Computed values

1. PdCd15Ge8Si8P32 (space group No. 82): r2SCANh volume of the conventional unit cell (128 atoms) 2756 Å³
2. SrLaAg2Ga2 (space group P-3m1): vdW-DF-cx volume of the conventional unit cell 146.2 Å³, number of formula units Z 1
3. LiNbMoO6 (space group Pc): r²SCAN volume of the unit cell 204.5 Å³, number of formula units Z 2, volume per atom 11.36 Å³
4. LaTiI6 (space group No. 146): r2SCAN+rVV10 volume of the unit cell (hexagonal axes, 24 atoms) 986.9 Å³, volume per atom 41.12 Å³
5. hcp Y (space group P63/mmc): r²SCAN volume of the conventional unit cell 67.02 Å³, number of atoms in the cell 2
6. ZrAlMoN3 (space group No. 107): PBEsol volume of the conventional unit cell 121.3 Å³, number of formula units Z 2
7. Nd7O5(SeO3)4Cl3 (space group No. 2): r²SCAN cell volume (62 atoms) 1037 Å³
8. Cu2Ge3O8 (space group No. 12): r2SCAN+rVV10 volume of the unit cell (Z = 2) 265.2 Å³, volume per atom 10.20 Å³
9. Nb3Ru6AlAg2 (space group No. 71): MACE-MPA-0 (machine-learned potential) volume of the unit cell (Z = 2) 371.9 Å³, volume per atom 15.50 Å³
10. Na3YPu2Se6 (space group No. 12): r2SCAN+rVV10 volume of the unit cell 623.8 Å³, number of formula units Z 2, volume per atom 25.99 Å³
11. RuCu2O2F4 (space group C2/m): LDA+U unit cell volume 222.7 Å³, number of formula units Z 2
12. Zr5Pb3Ge (space group P63/mcm): r²SCAN conventional cell volume 399.8 Å³, number of formula units Z 2
13. GaB3N4 (space group No. 44): rev-vdW-DF2 unit-cell volume 168.0 Å³, number of atoms in the cell 16
14. ScZrSn (space group No. 107): PET-OMat-S (machine-learned potential) unit-cell volume 136.0 Å³, number of atoms in the cell 6, volume per atom 22.67 Å³
15. PtSnO4 (space group No. 18): r²SCAN unit cell volume 137.6 Å³, number of atoms in the cell 12
16. Sc5Zr3In4N4 (space group No. 156): PBEsol volume of the unit cell (16 atoms) 269.6 Å³
17. Zr35Ti36MnAl36 (space group No. 166): PBEsol cell volume V (hexagonal axes) 5816 Å³, number of formula units Z 3, volume per atom 17.95 Å³
18. Ti5Ta5Mo2 (space group No. 12): r²SCAN unit cell volume (24 atoms) 411.1 Å³
19. Ge2Sn3S7Se3 (space group No. 156): r2SCAN+D3(BJ) cell volume 339.4 Å³, number of formula units Z 1
20. RaIrPtO6 (space group P-31m): GAM cell volume 291.8 Å³, number of formula units Z 2, volume per atom 16.21 Å³
21. MgRh3In2 (space group No. 123): PBEsol cell volume 94.21 Å³, number of atoms in the cell 6
22. Nb3Cu2Pb2 (space group No. 123): r²SCAN volume of the conventional unit cell (7 atoms) 144.0 Å³, volume per atom 20.57 Å³
23. CuInSn (space group No. 131): LDA unit cell volume (6 atoms) 122.8 Å³
24. MoHfTaC3 (space group No. 44): PBEsol unit cell volume (12 atoms) 132.4 Å³